Calculated properties

[PBEsol] PbGa2Te4 [C2/m]: mean distance from the Pb site to its 6 nearest neighbours = 3.211 Å
[PBEsol] Ba2PbWO6 [C2/m]: mean distance from the Pb site to its 6 nearest neighbours = 2.477 Å